## cubic BaO3Zr (space group Pm-3m, cubic), V_Zr defect
r2SCAN with HSE06 band edges results
E(4-/0) - E_VBM: 1.40 eV
E_CBM - E(4-/0): 3.29 eV

## Ba3S7Sb2 (space group C2/c, monoclinic), H_i defect
r2SCAN+rVV10 with HSE06 band edges results
E(-/+) - E_VBM: 1.23 eV
E_CBM - E(-/+): 1.55 eV

## CCuLiO3 (space group P2_1/c, monoclinic), Zn_Li defect
r2SCAN with HSE06 band edges results
E(-/+) - E_VBM: 2.13 eV
E_CBM - E(-/+): 1.43 eV
E(3-/-) - E_VBM: 2.64 eV
E_CBM - E(3-/-): 0.92 eV

## Cd5S4Te (space group I-4m2, tetragonal), V_S defect, Wyck. 4f, x/a = 0, y/b = 0.5, z/c = 0.64
DD-RSH-CAM results
E(0/2+) - E_VBM: 0.99 eV
E_CBM - E(0/2+): 0.78 eV